When BaSnAs (space group No. 129) is calculated with r²SCAN+rVV10, the unit cell volume is 202.4 Å³ and the number of formula units Z is 2.
When CsIrS2 (space group P-3m1) is calculated with SevenNet-l3i5 (machine-learned potential), the unit cell volume (Z = 1) is 93.96 Å³.
When Ti2SSe2Te (space group No. 156) is calculated with rev-vdW-DF2, the unit cell volume is 137.9 Å³ and the number of formula units Z is 1.
We ran MACE-MPA-0 (machine-learned potential) on AlP (space group P42/mnm) and found that its unit cell volume (8 atoms) is 172.4 Å³.